According to r2SCAN, GaAl7O12 [R-3] has a first moment of the normalized gallium partial phonon density of states of 254 cm-1, a first moment of the normalized aluminum partial phonon density of states of 432 cm-1 and a first moment of the normalized oxygen partial phonon density of states of 537 cm-1.
According to r2SCAN, CdZn4S3Se2 [R3m] has a lowest optical phonon frequency at Γ (imaginary shown as negative) of 32.41 cm-1 and a κ_lat ⊥ c at 300 K of 7.437 W/(m·K).